r2SCAN gives IrSi3 (iridium trisilicide) (P63/mmc, no. 194) a cell volume V (Z = 2) of 119.8 Å³.

r2SCAN gives AgAlCl3I (P1) a cell volume V of 191.3 Å³ and a number of atoms in the cell of 6.

r2SCAN predicts that the Nb-Pt-Ga compound Nb14PtGa (Cmmm, no. 65) has a cell volume V (Z = 2) of 563.5 Å³.

PBEsol predicts that the Ti-Co-Cu compound Ti2Co3Cu2 (R3m, no. 160) has a cell volume V (hexagonal axes) of 252.6 Å³, a number of formula units Z of 3 and a volume per atom of 12.03 Å³.

r2SCAN predicts that the rhenium aluminum silicide ReAlSi (P4/nmm, no. 129) has a cell volume V of 81.00 Å³ and a number of formula units Z of 2.

SevenNet-l3i5+D3(BJ) (machine-learned potential) predicts that Sr3Bi2O4Te2 (R-3m) has a cell volume V (hexagonal axes) of 706.1 Å³ and a number of formula units Z of 3.

PET-OMat-S (machine-learned potential) predicts that the Co-Cu-Ni-Al compound Co2Cu3NiAl6 (Pm, no. 6) has a cell volume V of 149.5 Å³ and a number of atoms in the cell of 12.

PBE gives B8P3As2Sb3 (P3m1, no. 156) a cell volume V of 235.8 Å³, a number of formula units Z of 1 and a volume per atom of 14.74 Å³.

r2SCAN+rVV10 predicts that the scandium cobalt nickel boride ScCoNiB2 (I-4m2, no. 119) has a cell volume V (10 atoms) of 99.77 Å³.

MACE-MPA-0 (machine-learned potential) gives EuZnGa2 (Cmcm) a cell volume V of 329.0 Å³, a number of atoms in the cell of 16 and a volume per atom of 20.56 Å³.

r2SCAN gives BaRhAsO6 (P312, no. 149) a cell volume V of 128.5 Å³ and a number of atoms in the cell of 9.

HSE06 predicts that the magnesium zinc tin oxide MgZnSn2O6 (R3, no. 146) has a cell volume V (hexagonal axes) of 340.2 Å³, a number of formula units Z of 3 and a volume per atom of 11.34 Å³.

PBE predicts that Ca2ZrRuO6 (C2/m) has a cell volume V of 250.7 Å³ and a number of formula units Z of 2.

r2SCAN predicts that Bi2TaO5F (Pc) has a cell volume V of 245.0 Å³ and a number of formula units Z of 2.

GFN1-xTB (tight binding) gives 1T-TiS2 (P-3m1) (remark: doubtful: it relaxed to a cell whose proportions differ from the given one's by over 8%) a cell volume V (3 atoms) of 51.96 Å³.

r2SCAN gives the nickel gold oxide Ni9Au2O13 (Cm, no. 8) a cell volume V (144 atoms) of 1522 Å³ and a volume per atom of 10.57 Å³.

r2SCAN+D3(BJ)-ATM predicts that the Nb-Mo compound NbMo7 (Cmmm, no. 65) has a cell volume V (16 atoms) of 252.2 Å³.

PBE gives SnGe2SiO8 (Pmmm) a cell volume V of 120.5 Å³ and a number of formula units Z of 1.

r2SCAN predicts that AgZrTeO6 (C2/c) has a cell volume V (36 atoms) of 483.8 Å³.

r2SCAN predicts that Sr2CuTeS5 (Cmc21) has a cell volume V of 841.3 Å³ and a number of atoms in the cell of 36.

r2SCAN gives the Re-Mn-Ir compound ReMn6Ir6 (I4/mmm, no. 139) a cell volume V (Z = 2) of 360.6 Å³ and a volume per atom of 13.87 Å³.

PET-OMat-S (machine-learned potential) predicts that the Mg-Y-In-Cu compound MgYInCu (F-43m, no. 216) has a cell volume V (Z = 4) of 340.2 Å³.

PBEsol predicts that In2AlPAs2 (Imm2, no. 44) has a cell volume V of 303.7 Å³ and a number of formula units Z of 2.

r2SCAN predicts that β-gallium oxyhydroxide has a cell volume V (8 atoms) of 63.04 Å³.

r2SCAN+rVV10 gives Sn2SF2 (C2/m, no. 12) a cell volume V of 403.0 Å³, a number of formula units Z of 4 and a volume per atom of 20.15 Å³.

r2SCAN+rVV10 gives Na2SiAs2 (Ibam, no. 72) a cell volume V of 469.8 Å³ and a number of atoms in the cell of 20.

r2SCAN gives Mn2Fe3Si (R-3m) a cell volume V (hexagonal axes, Z = 3) of 228.1 Å³.

HSE06 predicts that the niobium hafnium boride NbHfB2 (Amm2, no. 38) has a cell volume V (Z = 2) of 96.44 Å³.

r2SCAN gives RbMgRu4AlAs3 (I4/mmm) a cell volume V (40 atoms) of 801.6 Å³ and a volume per atom of 20.04 Å³.

r2SCAN predicts that NaLuF4 (P21/c) has a cell volume V (12 atoms) of 181.0 Å³.

LDA gives wurtzite indium(III) phosphide (P63mc, no. 186) a cell volume V (4 atoms) of 98.65 Å³ and a volume per atom of 24.66 Å³.

optB88-vdW predicts that the indium aluminum nitride InAl2N3 (P3m1, no. 156) has a cell volume V of 74.87 Å³ and a number of formula units Z of 1.